DFT results

Compound & Space group & Case & Theory & Result \\
\hline
InTa4GeN2 & #187 & at the lattice parameters of V4InGeN2 & LDA & mean density of states in a window of roughly ±0.2 eV centred on EF 0.377 states/eV per atom \\
Ir2YP2 & #129 & - & r2SCAN & mean density of states in a window of roughly ±0.2 eV centred on EF 0.343 states/eV per atom \\
MnCo2Pd & P4mm & at 3 GPa & r2SCAN & mean density of states in a window of roughly ±0.2 eV centred on EF 0.649 states/eV per atom; ⟨vF⟩ 3.273 10⁵ m/s; spin polarisation near the Fermi level -58.74 %; highest spin magnetic moment among all atomic sites 3.809 μB \\
Mg4AuZn3 & R-3m & (10-10) surface, 6.6 Å film & r2SCAN+SOC & mean density of states in a window of roughly ±0.2 eV centred on EF 0.385 states/eV per atom \\